DFT results

CaY2S4 (Pnma) by r²SCAN -> Frohlich constant for electrons 1.56, polaronic binding energy of a conduction electron 64 meV, e⁻ polaron eff. mass 0.70 m_e, hole Fröhlich parameter α<sub>h</sub> 2.10, hole polaron stabilization energy 89 meV
GaZnAsS (#160) by r²SCAN -> Frohlich constant for electrons 0.237, polaronic binding energy of a conduction electron 9.0 meV, e⁻ polaron eff. mass 0.14 m_e, hole Fröhlich parameter α<sub>h</sub> 0.428, hole polaron stabilization energy 16 meV, polaron mass for holes 0.45 m_e
Nb2MoO8 (P1) by r²SCAN -> Frohlich constant for electrons 2.36, polaronic binding energy of a conduction electron 210 meV, mean LO phonon frequency ω<sub>LO</sub> 86 meV
KNdPdO3 (C2/m) by r²SCAN -> Frohlich constant for electrons 2.36, polaronic binding energy of a conduction electron 113 meV, e⁻ polaron eff. mass 1.4 m_e, mean LO phonon frequency ω<sub>LO</sub> 46 meV
AuNa<sub>3</sub>O<sub>2</sub> (#136) by r²SCAN -> Frohlich constant for electrons 4.57, polaronic binding energy of a conduction electron 162 meV, e⁻ polaron eff. mass 4.7 m_e, hole Fröhlich parameter α<sub>h</sub> 7.81, mean LO phonon frequency ω<sub>LO</sub> 33 meV
Ba3Bi2TeO9 (P-3c1) by r²SCAN -> Frohlich constant for electrons 2.25, polaronic binding energy of a conduction electron 117 meV, e⁻ polaron eff. mass 0.89 m_e, hole Fröhlich parameter α<sub>h</sub> 3.41, hole polaron stabilization energy 183 meV, mean LO phonon frequency ω<sub>LO</sub> 51 meV
ZnCdMg<sub>14</sub>O<sub>16</sub> (#123) by r²SCAN -> Frohlich constant for electrons 1.74, polaronic binding energy of a conduction electron 145 meV, e⁻ polaron eff. mass 0.49 m_e, hole Fröhlich parameter α<sub>h</sub> 4.02, hole polaron stabilization energy 347 meV, mean LO phonon frequency ω<sub>LO</sub> 81 meV
Ca4Si2O7F2 (P21/c) by r²SCAN -> Frohlich constant for electrons 2.94, polaronic binding energy of a conduction electron 184 meV, e⁻ polaron eff. mass 0.99 m_e, mean LO phonon frequency ω<sub>LO</sub> 60 meV
Zn<sub>2</sub>BaO<sub>3</sub> (#71) by r²SCAN -> Frohlich constant for electrons 1.70, polaronic binding energy of a conduction electron 95 meV, e⁻ polaron eff. mass 0.45 m_e, hole Fröhlich parameter α<sub>h</sub> 3.56, hole polaron stabilization energy 202 meV
Ga<sub>5</sub>P<sub>3</sub>Se<sub>2</sub>S (#25) by r²SCAN -> Frohlich constant for electrons 0.343, polaronic binding energy of a conduction electron 12 meV, e⁻ polaron eff. mass 0.25 m_e, hole Fröhlich parameter α<sub>h</sub> 0.784, hole polaron stabilization energy 28 meV, polaron mass for holes 1.2 m_e
YLaSb<sub>2</sub>O<sub>8</sub> (#82) by r²SCAN -> Frohlich constant for electrons 2.21, polaronic binding energy of a conduction electron 120 meV, e⁻ polaron eff. mass 0.70 m_e, mean LO phonon frequency ω<sub>LO</sub> 53 meV
ScCuCaTe<sub>2</sub>Se (#63) by r²SCAN -> Frohlich constant for electrons 0.994, polaronic binding energy of a conduction electron 27 meV, e⁻ polaron eff. mass 0.73 m_e, hole Fröhlich parameter α<sub>h</sub> 0.827, hole polaron stabilization energy 22 meV, polaron mass for holes 0.45 m_e
AlLu<sub>3</sub>O<sub>6</sub> (#36) by r²SCAN -> Frohlich constant for electrons 1.78, polaronic binding energy of a conduction electron 121 meV, e⁻ polaron eff. mass 0.58 m_e, hole Fröhlich parameter α<sub>h</sub> 5.08, hole polaron stabilization energy 364 meV, mean LO phonon frequency ω<sub>LO</sub> 66 meV
Bi<sub>2</sub>Se<sub>3</sub> (#164) by r2SCAN+rVV10 and r2SCAN -> Frohlich constant for electrons 0.569, polaronic binding energy of a conduction electron 11 meV, e⁻ polaron eff. mass 0.18 m_e, hole Fröhlich parameter α<sub>h</sub> 0.885, hole polaron stabilization energy 17 meV, polaron mass for holes 0.53 m_e
Sr7Hf(BO3)6 (R-3) by r²SCAN -> Frohlich constant for electrons 3.41, polaronic binding energy of a conduction electron 190 meV, e⁻ polaron eff. mass 1.4 m_e, hole Fröhlich parameter α<sub>h</sub> 12.5, mean LO phonon frequency ω<sub>LO</sub> 53 meV
Ag<sub>3</sub>GeF<sub>7</sub> (#8) by r²SCAN -> Frohlich constant for electrons 4.68, polaronic binding energy of a conduction electron 126 meV, e⁻ polaron eff. mass 1.9 m_e, mean LO phonon frequency ω<sub>LO</sub> 25 meV